Calculations on CoP (P2₁/c, #14) with DFT-r2SCAN yield a conventional cell volume of 188.0 Å³ and a number of formula units Z of 8.
Calculations on fluorite CaF₂ with B3LYP yield a volume of the unit cell (Z = 4) of 166.1 Å³ and a volume per atom of 13.84 Å³.
Calculations on MoSnSSe3 (Cm) with rev-vdW-DF2 yield a unit cell volume of 283.4 Å³, a number of atoms in the cell of 12 and a volume per atom of 23.62 Å³.
With DFT-r2SCAN, we obtain for BaThAt₆ (R3, #146) a unit-cell volume (hexagonal axes, Z = 3) of 1358 Å³.
With r2SCAN+U, we obtain for La₃Mo₂O₁₀ (P1, #1) a volume of the unit cell of 215.4 Å³ and a number of atoms in the cell of 15.
Calculations on ThCu₅Sb₃ (Pm, #6) with r2SCAN+rVV10 yield a conventional cell volume of 1376 Å³ and a number of formula units Z of 8.
With DFT-r2SCAN, we obtain for BaY₆Si₃B₆O₂₄F₂ (P3m1, #156) a unit-cell volume (Z = 1) of 459.9 Å³ and a volume per atom of 10.95 Å³.
With DFT-r2SCAN, we obtain for MnCo2H3 (I41/amd) a cell volume (Z = 8) of 320.6 Å³.